First-principles data

LaBe3CoAlO7 (space group P31c) by r²SCAN+U → unit cell volume (Z = 2) 249.1 Å³
Hg2Fr8As3P (space group Pm) by DFT-PBEsol (remark: doubtful: the cell isn't fully relaxed) → unit-cell volume 654.9 Å³, number of formula units Z 1, volume per atom 46.78 Å³
MoZrS4 (space group Cm) by PBE+D3(BJ) → unit cell volume 225.9 Å³, number of formula units Z 2, volume per atom 18.82 Å³
SnTiSi2O8 (space group Imm2) by rigid-ion Morse (force field) → unit cell volume 235.5 Å³, number of atoms in the cell 24
Zn4STe3 (space group P-43m) by DFT-r2SCAN → cell volume (8 atoms) 209.0 Å³
Al8Te3Se3S2 (space group Pm) by PET-MAD-S 1.6+D3(BJ) (machine-learned potential) → cell volume V 425.2 Å³, number of formula units Z 1, volume per atom 26.58 Å³
Ag2LiSbSeS3 (space group P2_1/c) by DFT-r2SCAN → volume of the unit cell 781.8 Å³, number of atoms in the cell 32
Ga6InP7 (space group R3m) by DFT-r2SCAN → cell volume V (hexagonal axes, 42 atoms) 882.3 Å³, volume per atom 21.01 Å³
Sr3GeSe (space group P3m1) by DFT-PBEsol → volume of the conventional unit cell (Z = 1) 168.0 Å³
Sc4Te3Se (space group Cmmm) by DFT-PBEsol → volume of the unit cell 372.0 Å³, number of formula units Z 2
CoNi4Ga6 (space group P4/mmm) by DFT-r2SCAN → unit-cell volume (Z = 1) 139.2 Å³
HgCd2SSe2 (space group Cmc2_1) by DFT-PBEsol → volume of the conventional unit cell (Z = 4) 651.8 Å³, volume per atom 27.16 Å³
Ga3B3N5As (space group Cm) by SevenNet-l3i5+D3(BJ) (machine-learned potential) → unit cell volume 265.5 Å³, number of formula units Z 2
VTaGe2 (space group P2_1) by DFT-r2SCAN → unit cell volume 1245 Å³, number of formula units Z 20
Tl3Rb6AsP2 (space group C2) by DFT-PBEsol → volume of the conventional unit cell 900.9 Å³, number of formula units Z 2, volume per atom 37.54 Å³
RbSrSb (space group P63/mmc) by DFT-PBEsol → unit cell volume 214.4 Å³, number of formula units Z 2
Ca3PdAl3Ge2 (space group P-62m) by r²SCAN+SOC → unit cell volume (9 atoms) 183.6 Å³
InCuAgPd3 (space group P3m1) by DFT-PBEsol → cell volume V (Z = 1) 91.29 Å³
AlNi7Sb2P2 (space group I4/mmm) by DFT-r2SCAN → volume of the conventional unit cell (24 atoms) 346.1 Å³
Cu3Sm3Sb4 (space group I-43d) by DFT-r2SCAN → volume of the unit cell (Z = 4) 902.0 Å³, volume per atom 22.55 Å³
Li2Hf4Tc3 (space group I4/mmm) by r²SCAN+rVV10 → cell volume 331.9 Å³, number of atoms in the cell 18
GeSi3 (space group R3m) by MACE-MPA-0 (machine-learned potential) → unit cell volume (hexagonal axes) 505.8 Å³, number of atoms in the cell 24
cubic antiperovskite SnBa3O by DFT-PBE → unit-cell volume 165.5 Å³, number of atoms in the cell 5, volume per atom 33.10 Å³
ZrZnPN (space group R-3m) by DFT-r2SCAN → cell volume V (hexagonal axes, Z = 6) 363.1 Å³
IrMnTe (space group F-43m) by TM → unit cell volume 225.4 Å³, number of formula units Z 4
W4S5Se3 (space group P3m1) by PET-MAD-S 1.6+D3(BJ) (machine-learned potential) → cell volume 227.1 Å³, number of formula units Z 1
OsPt2Sb2As2Te2 (space group P21) by r²SCAN+rVV10 → unit cell volume (Z = 4) 753.5 Å³
SnNbSeTe3 (space group P3m1) by r²SCAN+rVV10 → cell volume (Z = 1) 168.0 Å³
TaLuYAsO8 (space group I-4m2) by DFT-PBEsol → cell volume V (Z = 2) 324.2 Å³
Hg3SeS3 (space group P1) by r²SCAN+rVV10 → volume of the unit cell 171.0 Å³, number of formula units Z 1
Cd7S6Se (space group R3m) by DFT-PBE → volume of the unit cell (hexagonal axes) 1117 Å³, number of formula units Z 3
BiRu2Dy5 (space group I4/mcm) by DFT-r2SCAN → unit cell volume (Z = 4) 812.8 Å³